DFT results

compound & space group & theory & ωLO,max [cm⁻¹] \\
\hline
Nb2Se9 & C2/c & r2SCAN and r2SCAN+rVV10 & 325 \\
Zn2InCr3S8 & R-3m & r2SCAN and HSE06 & 387 \\
MnFe2F6 & P4_2/mnm & r2SCAN+U and HSE06 & 526 \\